First-principles data

BaSrCl4 (space group P4/mmm) was studied in PBEsol, where its unit cell volume equals 177.0 Å³ and its number of formula units Z equals 1.

Within PBEsol, Cd4Te3S (space group No. 8) is found to have a unit cell volume (16 atoms) of 508.6 Å³.

Within PET-OMAD-S (machine-learned potential), wurtzite cadmium telluride (space group No. 186) is found to have a unit cell volume (Z = 2) of 137.0 Å³.

Within r2SCAN, GeCdSn2SbAs3 (space group No. 8) is found to have a unit cell volume of 471.3 Å³ and a number of atoms in the cell of 16.

CuGaW2O8 (space group P2) was studied in r2SCAN, where its unit cell volume (12 atoms) equals 128.2 Å³.

Ti2TaCd (space group Fm-3m) was studied in LAK, where its unit cell volume equals 297.7 Å³ and its number of formula units Z equals 4.

Co3Cu3Al2 (space group No. 38) was studied in MACE-MPA-0 (machine-learned potential), where its unit cell volume (16 atoms) equals 188.7 Å³.

MnCo2Al (space group No. 225) was studied in HSE12s (remark: doubtful), where its unit cell volume equals 227.9 Å³ and its number of formula units Z equals 4.

RbBa2TaO5 (space group No. 71) was studied in r2SCAN, where its unit cell volume (18 atoms) equals 320.5 Å³.

Within PET-OMat-S+D3(BJ) (machine-learned potential), Cs2Ca2Br5Cl (space group I4/mmm) is found to have a unit cell volume (20 atoms) of 717.3 Å³.

Mg4AlNbO8 (space group F-43m) was studied in PET-MAD-S 1.6 (machine-learned potential), where its unit cell volume equals 584.2 Å³ and its number of atoms in the cell equals 56.

Within HSE06, BaSr2Lu2O5Te (space group No. 107) is found to have a unit cell volume (44 atoms) of 860.2 Å³.

Within PET-OMat-S (machine-learned potential), TiVO4 (space group No. 44) is found to have a unit cell volume (Z = 2) of 139.9 Å³ and a volume per atom of 11.66 Å³.

AgTeSe2 (space group I4/mmm) was studied in r2SCAN, where its unit cell volume equals 187.8 Å³, its number of formula units Z equals 2 and its volume per atom equals 23.47 Å³.

ZnSc2S2Se2 (space group Cmm2) was studied in PBE, where its unit cell volume (14 atoms) equals 373.3 Å³ and its volume per atom equals 26.66 Å³.

GeSi3 (space group No. 115) was studied in HSE06, where its unit cell volume equals 82.92 Å³ and its number of formula units Z equals 1.